crystal & symmetry & method & result \\
\hline
SrCe5P6 & C2/m & r2SCAN+rVV10 & unit cell volume 624.7 Å³; number of formula units Z 2 \\
L12 Ni$_{3}$Ti & - & LDA & unit cell volume (4 atoms) 43.64 Å³ \\
Al$_{3}$Mo$_{12}$Si & Pmmm & r2SCAN & unit cell volume (Z = 1) 239.8 Å³ \\
Zr$_{2}$SrBaO$_{6}$ & P$\bar{6}$m2 & PBEsol & unit cell volume 447.3 Å³; number of formula units Z 3 \\